Compound	Space group	Theory	Valence band effective density of states N_v at room temperature [cm^-3]	Energy offset ΔE to the next same-spin valence band [eV]	Depth of the opposite-spin valence-band top below the VBM [eV]
monoclinic K2AmF7	C2/c, No. 15	DFT (r2SCAN)	1.2e+21	0.00	0.24